First-principles data

HSE06 run on tetragonal Ru2SiP (space group P4/mmm, no. 123) (remark: doubtful) finished: mean carrier speed at the Fermi energy = 6.569 10⁵ m/s